DFT results

Cu2Te4TiZn [P31, #144], temperature: 900, doping: 19 / r2SCAN's bands with HSE06's correction to the gap (with spin-orbit coupling) / calculated band gap (+) or band overlap (−) with spin–orbit coupling 1.89 eV